1. ordered ZnSe0.5Te0.5 (P3m1): r2SCAN meta-GGA unit-cell volume 101.6 Å³, number of atoms in the cell 4, volume per atom 25.40 Å³
2. Si8TaV2Zr (C222): DFT (PBE) conventional cell volume (Z = 2) 343.5 Å³
3. Cs2LiLuCl6 (Fm-3m): HSE06 hybrid DFT unit-cell volume 1154 Å³, number of atoms in the cell 40
4. H3NiSr (Cmcm): r2SCAN meta-GGA unit cell volume 233.0 Å³, number of formula units Z 4